Calculated properties

compound & space group & theory & remark & result \\
\hline
CdI2-type FeI2 & - & optB88-vdW & in its own antiferromagnetic order & magnetic moment 0.00 μB per formula unit \\
Fe2Ni3Ag & P4/mmm, #123 & GGA-PBEsol & another spin order may be lower & net magnetic moment 6.86 μB per formula unit \\
PuGa & R-3m & HSE & not the ground state & total magnetic moment 4.78 μB per formula unit \\
Mo3Al2Ge4 & C2, #5 & r²SCAN & - & total spin moment 0.00 μB/formula unit \\
KCrOsO6 & P312, #149 & LDA+U & other calculations of this phase find no net moment & total magnetic moment 2.99 μB per formula unit \\
Fe2Tl & Cmmm, #65 & r²SCAN & not the ground state & total magnetic moment per formula unit 0.00 μB \\
La5Ir2O12 & C2/m & r²SCAN & - & magnetic moment per formula unit 0.00 μB \\
CdPdSn2O6 & Cmmm, #65 & r2SCAN+rVV10 & - & total spin moment 0.00 μB/formula unit \\
Sr2RuSnO6 & P4/mmm, #123 & HSE & another spin order may be lower & magnetic moment 2.0 μB per formula unit \\
Sr2RuBiO6 & Fm-3m, #225 & AM05 & not the ground state & net magnetic moment 2.99 μB per formula unit \\
CrFe2PtPd2 & C2/m, #12 & BEEF-vdW & another spin order may be lower & magnetic moment per formula unit 9.14 μB \\
KMn4Ir2As2 & P4/mmm, #123 & r²SCAN & - & total spin moment 0.00 μB/formula unit \\
K3DyAs2S8 & C2/c, #15 & r2SCAN+rVV10 & 4f moments left out & net moment 0.00 μB/formula unit \\
CoAlF6 & R-3, #148 & r2SCAN+rVV10 & another spin order may be lower & total spin moment 4.0 μB per formula unit \\
L10 MnPd & P4/mmm, #123 & TM & - & magnetic moment 0.00 μB per formula unit \\
Gd3InO6 & Cmc21, #36 & r²SCAN & - & total spin moment 0.00 μB per formula unit \\